Computed values

Within r²SCAN, AsNZnZr [Pmmn] is found to have a magnetic moment per formula unit of 0.00 μB.
Within r2SCAN+rVV10, CaCs₂Po₄Sn [I4̄2m] is found to have a magnetic moment per formula unit of 0.00 μB.
Within r2SCAN+U, B₂CoO₅Zn [P1̄] is found to have a magnetic moment per formula unit of 0.00 μB.
Within r²SCAN, Al₂Ni [I4/mmm] is found to have a magnetic moment per formula unit of 0.00 μB.
Within r²SCAN, BiCl₂CuS [Cmcm] is found to have a magnetic moment per formula unit of 0.00 μB.
Within r²SCAN, B₄CrLa [Pbam] is found to have a magnetic moment per formula unit of 0.00 μB.
TiMnIr2 [P4/mmm] was studied in r²SCAN, where its magnetic moment per formula unit equals 0.00 μB.
Within DFT-LDA, FeGa [Cmcm] (remark: not the ground state) is found to have a magnetic moment per formula unit of 1.45 μB.
lanthanum dibromide (LaBr₂) [P3̄m1] was studied in r2SCAN+D4, where its magnetic moment per formula unit equals 0.00 μB.
Within SOGGA, Li4FeN2 [Immm] (remark: doubtful: this method may have relaxed the cell to another structure than the given one) is found to have a magnetic moment per formula unit of 1.33 μB.
Within r2SCAN+rVV10, AlCsHgTe₃ [C2/m] is found to have a magnetic moment per formula unit of 0.00 μB.
Within r²SCAN, inverse Heusler Fe₂GeRu is found to have a magnetic moment per formula unit of 5.42 μB.
C₂O₃Sc₅ [I4/mmm] was studied in r²SCAN, where its magnetic moment per formula unit equals 0.00 μB.
copper(II) metaarsenite (CuAs₂O₄) [P4₂/mbc] was studied in r²SCAN, where its magnetic moment per formula unit equals 1.00 μB.
Within r²SCAN, CrMg₃N₃ [P6₃/mmc] is found to have a magnetic moment per formula unit of 0.00 μB.
GeLi₂O₄Rb₂ [P1̄] was studied in r²SCAN, where its magnetic moment per formula unit equals 0.00 μB.
CrF₈Zn [R3̄] was studied in r2SCAN+rVV10, where its magnetic moment per formula unit equals 0.00 μB.
W9Au3C8 [P-6m2] was studied in r²SCAN, where its magnetic moment per formula unit equals 0.00 μB.
Within GGA-PBEsol, Mn₃O₇P [R3m] (remark: another spin order may be lower) is found to have a magnetic moment per formula unit of 12.00 μB.
FeCoMnNi [P4mm] was studied in GGA-PBEsol, where its magnetic moment per formula unit equals 8.73 μB.
Within r2SCAN+rVV10, HfWMoC₂N₂H₂ [P3m1] is found to have a magnetic moment per formula unit of 0.00 μB.
NbAgCo3Ni [R3m] was studied in r2SCAN+SOC (remark: another spin order may be lower), where its magnetic moment per formula unit equals 4.11 μB.
Within r²SCAN, Heusler LiNi2Ge [Fm-3m] is found to have a magnetic moment per formula unit of 0.00 μB.
Within r²SCAN, Hf₂MgN₄Zr [P4/mmm] is found to have a magnetic moment per formula unit of 0.00 μB.
Within GGA-PBE, L10 CoPd is found to have a magnetic moment per formula unit of 2.32 μB.
AlMnSi [P4/nmm] was studied in HSE, where its magnetic moment per formula unit equals 2.49 μB.
Within WC, TiVO4 [Cmmm] is found to have a magnetic moment per formula unit of 1.00 μB.
Within r²SCAN, antiferroelectric lead magnesium tungstate is found to have a magnetic moment per formula unit of 0.00 μB.
Within HSEsol, ZrSnO4 [P2/c] is found to have a magnetic moment per formula unit of 0.00 μB.
Within SCAN+rVV10, Sr3HfRu2O9 [P-3m1] (remark: another spin order may be lower) is found to have a magnetic moment per formula unit of 4.00 μB.
Within r²SCAN, D03-ordered CoFe₃ is found to have a magnetic moment per formula unit of 9.73 μB.
Na2SiO3 [Cmc21] was studied in GGA-PBEsol, where its magnetic moment per formula unit equals 0.00 μB.